Calculations on BeSeTeZn in Ima2, No. 46 with PET-OMAD-S (machine-learned potential) yield a volume of the conventional unit cell (32 atoms) of 710.6 Å³.
With r2SCAN, we obtain for Be4Li5N3 in R-3m, No. 166 a volume of the conventional unit cell (hexagonal axes, 36 atoms) of 394.2 Å³ and a volume per atom of 10.95 Å³.
Calculations on Al2LaLuO6 in Pmma, No. 51 with PBE yield a volume of the conventional unit cell of 213.0 Å³ and a number of formula units Z of 2.
With HSE06, we obtain for KLaS2 in R-3m, No. 166 a volume of the conventional unit cell (hexagonal axes) of 350.0 Å³ and a number of atoms in the cell of 12.
With HSE06, we obtain for TaW5 in P-3m1, No. 164 a volume of the conventional unit cell (6 atoms) of 96.66 Å³.
With r2SCAN, we obtain for Zn5S2Se2Te in R3m a volume of the conventional unit cell (hexagonal axes, 30 atoms) of 676.3 Å³ and a volume per atom of 22.54 Å³.
Calculations on GdLiS2 in R-3m, No. 166 with r2SCAN yield a volume of the conventional unit cell (hexagonal axes, 12 atoms) of 251.3 Å³.
Calculations on OZn in F-43m, No. 216 with PET-OMat-S+D3(BJ) (machine-learned potential) yield a volume of the conventional unit cell of 97.00 Å³ and a number of atoms in the cell of 8.